Compound & Symmetry & System & Functional & 3rd-order/2nd-order force ratio in percent for thermal displacements with classical statistics & Percentage contribution of four-phonon processes to the scattering of heat-carrying phonons & Coherence contribution to lattice thermal conductivity in percent \\
\hline
orthorhombic BeZnS2 & No. 31 & at 600 K & r2SCAN & 24 & 12 & 2 \\
rhombohedral RuY3O6 & No. 148 & at 300 K & r2SCAN & 13 & 3 & 6 \\
infinite-layer SrCuO2 & P4/mmm & at 300 K & r2SCAN & 20 & 7 & 2 \\
beta-indium sulphide & - & at 300 K & r2SCAN & 19 & 8 & 12 \\